Computed values

rhombohedral Ni2CoFe3(PO4)6 (R3)
functional: r2SCAN+U
electronic density of states at the Fermi level N(E_F): 0.40 per eV per atom

SrNi3Au2 (P6/mmm)
functional: DFT (r2SCAN)
electronic density of states at the Fermi level N(E_F): 0.71 per eV per atom

La21Co8Sn7C12 (Fm-3m)
functional: DFT (r2SCAN)
electronic density of states at the Fermi level N(E_F): 0.51 per eV per atom

tetragonal Ta4Ir5Zn (P4/mmm)
functional: DFT (r2SCAN)
electronic density of states at the Fermi level N(E_F): 0.73 per eV per atom